Computed values

When amorphous Si0.81Mg0.19O1.576N0.156 is calculated with r2SCAN+rVV10 (remark: a learned potential made the glass), the constant-volume specific heat (harmonic approximation, 100 K) is 0.260 J/g·K, the constant-volume specific heat (harmonic approximation, 150 K) is 0.419 J/g·K, the constant-volume specific heat (harmonic approximation, 200 K) is 0.553 J/g·K, the constant-volume specific heat (harmonic approximation, 250 K) is 0.664 J/g·K, the constant-volume specific heat (harmonic approximation, 300 K) is 0.756 J/g·K and the constant-volume specific heat (harmonic approximation, 400 K) is 0.894 J/g·K.